DFT results

Ca3Pd2Zn3 (Cmcm); r²SCAN; energy above the convex hull 21 meV/atom; atomization energy per atom 2.89 eV/atom; total density of states (TDOS) at EF 0.47 per eV per atom; bare Sommerfeld coefficient 8.88 mJ/(mol K²); D_calc 5.08 g/cm^3
strontium platinum silicide (SrPtSi2) (No. 63); r²SCAN; energy above the convex hull 13 meV/atom; atomization energy per atom 5.03 eV/atom; total density of states (TDOS) at EF 0.40 per eV per atom; bare Sommerfeld coefficient 3.72 mJ/(mol K²); D_calc 7.03 g/cm^3; formation energy per atom including spin-orbit coupling -0.824 eV/atom
amorphous Hf85Ba15 oxide; r2SCAN+rVV10 (remark: a learned potential made the glass); vibrational entropy at room temperature 2.66 k_B per atom; energy of zero-point motion 64.0 meV/atom
Na2PaIrO6 (C2/m); r²SCAN; energy above the convex hull 56 meV/atom; atomization energy per atom 5.48 eV/atom; total density of states (TDOS) at EF 0.29 per eV per atom; bare Sommerfeld coefficient 6.9 mJ/(mol K²); D_calc 7.27 g/cm^3; formation energy per atom including spin-orbit coupling -2.246 eV/atom